1. orthorhombic strontium erbium sulfide SrEr2S4 (space group Pnma), at 300 K: r2SCAN median speed (heat carriers along the worst direction) 1.6 km/s, median lifetime (heat carriers along the worst direction) 18 ps
2. hexagonal molybdenum oxide MoO3 (space group P6_3/m), at 300 K: r2SCAN median speed (heat carriers along the worst direction) 1.8 km/s, median lifetime (heat carriers along the worst direction) 27 ps
3. CaAl2S4 (space group Cccm), at 600 K: r2SCAN median speed (heat carriers along the worst direction) 2.1 km/s, median lifetime (heat carriers along the worst direction) 2.0 ps
4. orthorhombic calcium tin telluride CaSn2Te3 (space group Immm), at 300 K: r²SCAN+rVV10 median speed (heat carriers along the best direction) 1.4 km/s, median lifetime (heat carriers along the best direction) 2.3 ps
5. rhombohedral RbV(SO4)2 (space group R-3), at 300 K: r²SCAN+U median speed (heat carriers along the best direction) 2.1 km/s, median lifetime (heat carriers along the best direction) 2.0 ps
6. orthorhombic strontium indium gallium sulfide Sr2InGaS5 (space group Cmc2_1), at 300 K: r2SCAN median speed (heat carriers along the best direction) 1.6 km/s, median lifetime (heat carriers along the best direction) 2.7 ps
7. monoclinic Ho2Te4O11 (space group C2/c), at 600 K: r2SCAN median speed (heat carriers along the worst direction) 1.5 km/s, median lifetime (heat carriers along the worst direction) 6.3 ps
8. BaAu2SiSe3S (space group P1), at 300 K: r²SCAN+rVV10 median speed (heat carriers along the best direction) 1.1 km/s, median lifetime (heat carriers along the best direction) 8.5 ps
9. Ba2Ca2As2O (space group I4/mmm), at 300 K: r²SCAN+rVV10 median speed (heat carriers along the best direction) 2.0 km/s, median lifetime (heat carriers along the best direction) 11 ps
10. monoclinic BaBOF3 (space group P2_1/c), at 600 K: r2SCAN median speed (heat carriers along the best direction) 2.2 km/s, median lifetime (heat carriers along the best direction) 0.56 ps
11. alpha-ZnP2O6, at 600 K: r2SCAN median speed (heat carriers along the best direction) 2.8 km/s, median lifetime (heat carriers along the best direction) 0.49 ps
12. Li3Ga(BO3)2 (space group P-1), at 600 K: r2SCAN median speed (heat carriers along the worst direction) 1.9 km/s, median lifetime (heat carriers along the worst direction) 4.3 ps
13. orthorhombic Sr4MgSi2N6 (space group Fddd), at 600 K: r2SCAN median speed (heat carriers along the best direction) 3.3 km/s, median lifetime (heat carriers along the best direction) 0.50 ps
14. MgGa2Se2S2 (space group R-3m), at 300 K: r²SCAN+rVV10 median speed (heat carriers along the worst direction) 1.7 km/s, median lifetime (heat carriers along the worst direction) 100 ps
15. hexagonal yttrium tantalum oxide YTa7O19 (space group P-6c2), at 300 K: r2SCAN median speed (heat carriers along the worst direction) 1.8 km/s, median lifetime (heat carriers along the worst direction) 2.2 ps
16. monoclinic Sb2AsSe2 (space group C2/m), at 600 K: r²SCAN+rVV10 median speed (heat carriers along the best direction) 1.5 km/s, median lifetime (heat carriers along the best direction) 4.7 ps